DFT results

formula; symmetry; method; remark; result
TaNiKS3; Cmcm; PBE; -; unit cell volume (24 atoms) 481.4 Å³
InKCl3; R-3; LDA; -; unit cell volume (hexagonal axes, 30 atoms) 850.1 Å³
Bi2YO4I; P4/mmm; r2SCAN+D4; -; "unit cell volume 146.2 Å³; number of formula units Z 1; volume per atom 18.28 Å³"
Co2YGeB; I4mm; r2SCAN; -; "unit cell volume 134.7 Å³; number of formula units Z 2"
InZr4AlC2; P-6m2; OFR2; -; "unit cell volume 141.1 Å³; number of formula units Z 1"
Zr5Tc; C2/m; r2SCAN; -; "unit cell volume 257.9 Å³; number of formula units Z 2"
Sr3In; Fm-3m; PET-MAD-S 1.6 (machine-learned potential); -; "unit cell volume 630.2 Å³; number of formula units Z 4; volume per atom 39.39 Å³"
CuIr6Fe; P4/mmm; LDA; doubtful; unit cell volume (8 atoms) 104.8 Å³
GaSbSeTe2; Imm2; PBE; -; "unit cell volume 560.7 Å³; number of atoms in the cell 20"
AgHg2GaSe3S; Cm; r2SCAN; -; "unit cell volume 419.7 Å³; number of atoms in the cell 16; volume per atom 26.23 Å³"
AlAuTb; Pnma; r2SCAN; -; "unit cell volume (12 atoms) 249.5 Å³; volume per atom 20.79 Å³"
Al8SbAs7; F-43m; r2SCAN; -; "unit cell volume 1515 Å³; number of formula units Z 4"
RuW3; Immm; PBEsol; -; unit cell volume (8 atoms) 121.8 Å³
ZnHgS2; R3m; PBEsol; -; "unit cell volume (hexagonal axes) 266.5 Å³; number of formula units Z 3"
Pt3Li2B; P4332; LAK; -; unit cell volume (Z = 4) 323.8 Å³
CrLaH6; R-3m; BLYP; doubtful: it relaxed to a cell whose proportions differ from the given one's by over 8%; unit cell volume (hexagonal axes, 24 atoms) 244.1 Å³